Computed values

Within PET-OMAD-S (machine-learned potential), neutral Ga on the Al site in monoclinic intermetallic Sr3Ga3Al2 (space group No. 11) (32-atom cell, from the pure elements) is found to have a defect formation energy of -0.33 eV.
monoclinic intermetallic CoNi (space group No. 12) was studied in r²SCAN, where its density equals 9.20 g/cm³.
orthorhombic lanthanum gallium oxide (space group No. 62) (at 600 K) was studied in r²SCAN, where its phonon thermal conductivity equals 2.6 W/(m K), its lattice thermal conductivity κl in the absence of isotopic disorder equals 2.6 W/(m K), its κL at 100 nm grain size equals 2.3 W/(m K), its thermal diffusivity of the lattice equals 0.80 mm²/s, its volumetric specific heat at constant volume equals 3.30 MJ/(m³ K) and its anharmonic linewidth/frequency (heat-capacity-weighted, %) equals 6.8.
tetragonal hafnium indium selenide (HfInSe) (space group No. 129) was studied in HSE, where its lowest optical phonon frequency at Γ (imaginary shown as negative) equals 42.95 cm⁻¹.
Within r²SCAN+rVV10, monoclinic indium neptunium bromide (InNpBr4) (space group No. 15) is found to have a c-axis hole effective mass of 3.1 m₀, a mh* (⊥ bc plane) of 20 m₀ and an effective hole mass parallel to b of 22 m₀.
PdSiSe3 (space group C2/m) was studied in r²SCAN+rVV10, where its modulus of elasticity in shear equals 12.5 GPa, its Young's modulus equals 32.4 GPa, its ν equals 0.29, its density equals 5.17 g/cm³, its bulk modulus −V(∂P/∂V) equals 21.3 GPa and its universal anisotropy index (5G_V/GR + KV/KR − 6) equals 4.9.
Within r²SCAN, orthorhombic copper gold silicide (CuAuSi) (space group No. 69) is found to have an electric field gradient Vzz at Cu of -4.56 ×10²¹ V/m², an asymmetry parameter η of the Cu EFG tensor of 0.17, a magnitude of CQ(Cu) of 24.3 MHz, a highest nuclear quadrupole resonance frequency of copper of 12.2 MHz and an electric field gradient Vzz at Si of -1.96 ×10²¹ V/m².
Within r²SCAN, monoclinic calcium titanium fluoride (CaTi2F10) (space group No. 5) is found to have a mean Bader atomic volume of calcium of 11.8 Å3, a mean Bader atomic volume of titanium of 6.6 Å3 and a mean Bader atomic volume of fluorine of 16.7 Å3.
Within r²SCAN+rVV10, the monoclinic Ca2Sb2S5 (10-1) surface (space group No. 14) (top layer Sb2S, then S, from the bulk band edges) is found to have a surface electron affinity χ of 3.78 eV.
Zn3Te2Se (space group Cc) was studied in r²SCAN + spin-orbit coupling, where its intrinsic charge-carrier density (ni, 900 K) equals 1.2e+15 cm^-3.
monoclinic CH7N7O4 (space group No. 7) (-1% biaxial strain in the (001) plane) was studied in DFT-LDA (remark: doubtful), where its hole eff. mass (directional harmonic avg.) equals 4.016 m₀.
Within r²SCAN, perovskite TiYO3 (space group No. 62) is found to have an enthalpy of formation of -3.54 eV per atom.
Within r²SCAN, hexagonal intermetallic SmPdPb (space group No. 189) is found to have a modulus of elasticity in shear of 34.8 GPa, a Young's modulus of 92.4 GPa, a ν of 0.33, a density of 11 g/cm³, a bulk modulus −V(∂P/∂V) of 89.7 GPa and a universal anisotropy index (5G_V/GR + KV/KR − 6) of 1.0.
Within r²SCAN+rVV10, R-3c InF3(10-14) on Fddd RuAl2(101) is found to have a work per unit area to separate the interface into two free surfaces of 2.08 J/m², a minimum atom–atom distance between film and substrate of 1.75 Å and an interface dipole barrier of 2.72 eV.
Within r²SCAN with HSE06 band edges, a vacancy on the In sublattice in double perovskite NbInSr2O6 (space group No. 14) (in the growth that favours it most) is found to have a formation energy at the VBM for charge state +1 of 3.19 eV, a formation energy at the VBM for charge state 0 of 4.75 eV and a formation energy at the VBM for charge state -3 of 9.07 eV.
Within r²SCAN+rVV10, monoclinic GaAgP2S6 (space group No. 5) is found to have an effective hole mass parallel to b of 0.56 m₀, an effective mass of holes at an angle of 10° to [101] of 1.1 m₀ and an effective mass of holes at an angle of 3° to [10−1] of 5.0 m₀.